DFT results

Compound; Symmetry; Method; Result
HfZnGa; P63/mmc; PET-OMat-S (machine-learned potential); "volume of the unit cell 102.0 Å³; number of formula units Z 2"
InAl2RhMg2; C2/m; HSE06; volume of the unit cell (Z = 2) 217.7 Å³
Pb3MgS3Se; R3m; r2SCAN; volume of the unit cell (hexagonal axes, Z = 3) 599.9 Å³
Ag4MgCa2Ba; R-3m; r2SCAN; volume of the unit cell (hexagonal axes, Z = 3) 655.7 Å³
VAu3Se4; P-43m; PET-MAD-S 1.6 (machine-learned potential); "volume of the unit cell (Z = 1) 211.8 Å³; volume per atom 26.48 Å³"
HfGe3O8; Cmmm; r2SCAN; volume of the unit cell (24 atoms) 242.9 Å³
NbLiO3; R3m; PBEsol; "volume of the unit cell (hexagonal axes, Z = 3) 184.3 Å³; volume per atom 12.28 Å³"
Al5Ni4; P-1; r2SCAN; "volume of the unit cell 110.9 Å³; number of formula units Z 1"